compound; space group; system; theory; calculated band gap [eV]
NaMg2AlSe4; I-42m; -; HSE06; 3.54
Nb5SiAs2 (100); I4/mcm, no. 140; 10.0 Å film; r2SCAN+SOC; 0.00